* Fe5Ni3 [Fmmm]: r2SCAN Re(ε) at 633 nm -5.1, imaginary permittivity ε″ at 633 nm 22
* Sc2HfAl6 [P6/mmm]: r2SCAN Re(ε) at 633 nm 4.7, imaginary permittivity ε″ at 633 nm 19
* Ti2RhPd [P4/mmm]: r2SCAN TN 143 K, magnetic ordering temperature in the mean-field approximation 257 K, Weiss temperature θW 168 K, energy span of the magnon dispersion 497 meV, maximum magnon velocity 23 km s⁻¹
* LaCuO2 [P6_3/mmc]: r2SCAN electron Fröhlich coupling constant 2.46, electron-polaron binding energy Eb 114 meV, electron effective mass including polaronic renormalisation 1.6 m₀, average LO phonon energy 45 meV
* niobium diarsenide (NbAs2) [C2/m]: r2SCAN+SOC (remark: The undoped crystal's own electrons and holes change the coefficient by 10 μV/K or more up to 10²⁰ per cm³ at 300 K, up to 10²¹ at 600 K and up to 10²¹ at 900 K, and the second set's often at heavier doping and lower temperature too. Those values, of which some even have their sign reversed, hang on the overlap, and on giving electrons and holes the same relaxation time. r2SCAN can close a real gap. HSE06 gives these bands no gap) undoped σ/τ along the least conducting axis at 300 K 14 ×10¹⁸ per Ω m s, undoped σ/τ along the least conducting axis at 600 K 19 ×10¹⁸ per Ω m s, undoped σ/τ along the least conducting axis at 900 K 26 ×10¹⁸ per Ω m s
* KDyMo2O8 [Pbcn]: r2SCAN m*_DOS (electrons) 3.7 m₀, effective density of states in the conduction band at 300 K 1.8e+20 cm⁻³, E_CB2 − E_CB1 0.00 eV, effective hole mass 3.8 m₀, density-of-states mass md* for holes 7.1 m₀, NV (300 K) 4.7e+20 cm⁻³
* Co3Sn4(10-1) slab [C2/m]: r2SCAN surface energy 0.95 J/m²
* Zr15VO32 [P1]: r2SCAN+U principal component of the electric field gradient at the vanadium site 10.3 ×10²¹ V/m², EFG asymmetry parameter η at the V site 0.23, size of the V NMR quadrupolar coupling CQ 13.0 MHz, highest V NQR frequency 2.77 MHz
* hexagonal barium chloride: a fit to the RPA's screening (on r2SCAN's bands) inverse screening radius 1.30 Å⁻¹
* La2IrAgGa [P2_1/m]: r2SCAN atomic volume 24.8 Å3/atom
* CrTiNbO6 [P4_2nm]: r2SCAN+U E above hull 7 meV per atom, D_calc 4.97 g/cm³
* 60.1HfO2-25.9Y2O3-10.5La2O3-3.5Al2O3 glass (mol%): r2SCAN+rVV10 (remark: a learned potential made the glass; this method failed its lab check; its conductivities tend to be low) Allen-Feldman thermal conductivity at 300 K 0.801 W m-1 K-1, coefficient of thermal diffusivity at 300 K 0.338 mm²/s
* YPtAs [P6_3/mmc]: r2SCAN dimensionless electron–phonon coupling (EPC) strength λ 0.32, proportion of the total e-ph coupling strength λ carried by the three lowest-lying branches 27 %, critical temperature for superconductivity 0.00 K, anisotropic superconducting transition temperature 0.00 K, electronic heat capacity coefficient renormalised by electron-phonon coupling 2.2 mJ/(K² mol of formula units), N_↑(EF) + N_↓(EF) 0.24 per eV per atom
* aluminum monoselenide (AlSe) [C2/m]: r2SCAN+SOC valence-band spin splitting Δv 0.00 meV, coefficient α of the SOC-induced valence-band spin splitting 0.00 eV Å, energy separation of the spin-split conduction bands 0.00 meV, conduction-band spin-splitting constant α 0.00 eV Å
* MoCo3Al2(110) slab [P4/mmm], d_slab = 3.9 Å: PBEsol surface energy 2.70 J/m²
* tin triphosphide (SnP3) [R-3m], negative charge carriers (e⁻): r2SCAN+SOC (remark: The undoped crystal's own electrons and holes change the coefficient by 10 μV/K or more up to 10²¹ per cm³ at 300 K, up to 10²¹ at 600 K and up to 10²¹ at 900 K, and the second set's often at heavier doping and lower temperature too. Those values, of which some even have their sign reversed, hang on the overlap, and on giving electrons and holes the same relaxation time. r2SCAN can close a real gap. HSE06 gives these bands no gap) thermopower at 600 K for a doping level of 1e+18 cm⁻³ 6 μV/K, thermopower at 600 K for a doping level of 1e+19 cm⁻³ 6 μV/K, thermopower at 600 K for a doping level of 1e+20 cm⁻³ 6 μV/K, thermopower at 600 K for a doping level of 1e+21 cm⁻³ 8 μV/K
* CsTi3Sb4Te [P6/mmm]: r2SCAN+rVV10 atomic volume 28.8 Å3/atom
* P4_32_12 ZnP2(001) with a P2_1/c La2SiO5(10-1) overlayer: r2SCAN+rVV10 with HSE06 band edges Ev(La2SiO5) - Ev(ZnP2) -2.53 eV, Ec(La2SiO5) - Ec(ZnP2) 1.59 eV
* Al3CrO6 [R3]: r2SCAN+U shifted to the HSE06 gap ordinary index no at 589 nm (E ⊥ c) 1.86, refractive index n in the crystallographic c direction at λ = 589 nm 1.84
* Fm-3m LiH(100)/Pm-3m BaSnO3(100): r2SCAN+rVV10 W_sep 1.75 J/m², closest atomic contact across the interface 1.95 Å, interface dipole (ID) -0.583 eV
* Y2MgIr3Ge4 [P-4m2]: r2SCAN Y-4d N(EF) per eV per Y atom 0.58, Ir-5d N(EF) per eV per Ir atom 0.52, Ge-4s N(EF) per eV per Ge atom 0.023, Ge-4p N(EF) per eV per Ge atom 0.33
* Nb2TaMo6 [C2/m]: PBEsol atomic volume 16.0 Å3/atom
* YPd2Ge2 [P4/nmm]: r2SCAN R at λ = 450 nm 40 %, R at λ = 550 nm 48 %, R at λ = 633 nm 62 %, R at λ = 650 nm 63 %
* In4As3Te [I-42m]: r2SCAN+rVV10 D_calc 5.43 g/cm³, E_hull (compound itself excluded from the hull) 109 meV per atom, cohesion energy 3.06 eV per atom, D(EF) 0.30 per eV per atom
* CuN3 [I41/amd], (100) surface, ending in CuN3 over N, from the bulk band edges: HSE06 surface electron affinity 3.10 eV
* Pt6Cu5Ge [Cmmm]: r2SCAN Pt-5d N(EF) per eV per Pt atom 0.35, Cu-3d N(EF) per eV per Cu atom 0.20, Ge-4s N(EF) per eV per Ge atom 0.073, Ge-4p N(EF) per eV per Ge atom 0.22
* Tl2HfI5Br [I4mm]: r2SCAN+rVV10 me* 1.00 m₀
* Zr2Al5Si [Pbam]: r2SCAN Fermi-level density of states 0.51 per eV per atom
* Hg2Al2C(01-15) slab [R-3m]: r2SCAN surface energy 0.46 J/m²
* Pb3MgSe2Te2 [R3m], +2% biaxial strain in the (10-10) plane, other dimensions held: PBEsol lowest zone-centre optic mode frequency (negative when imaginary) 33.65 cm⁻¹
* Cu2CdSiSeS3 [Cm], electrons: r2SCAN+SOC (S²σ/τ)_max at T = 300 K 1.7 ×10¹⁰ W/(m K² s), (S²σ/τ)_max at T = 600 K 5.3 ×10¹⁰ W/(m K² s), (S²σ/τ)_max at T = 900 K 15 ×10¹⁰ W/(m K² s)
* CaAg2Au10 [Fmmm]: r2SCAN DOS(EF) (with SOC) 0.24 per eV per atom